First-principles data

Formula & Symmetry & Theory & Result \\
\hline
SnSi5C6 & P3m1 & DFT-PBEsol & unit cell volume (12 atoms) 134.7 Å³ \\
ScRh$_{2}$Al & R$\bar{3}$m & DFT-r2SCAN & unit cell volume (hexagonal axes) 355.9 Å³; number of formula units Z 6 \\
AcScSeO$_{6}$ & P312 & SevenNet-0+D3(BJ) (machine-learned potential) & unit cell volume (Z = 1) 125.8 Å³ \\
Na2InI3 & Immm & PET-OMat-S (machine-learned potential) & unit cell volume (Z = 2) 458.9 Å³ \\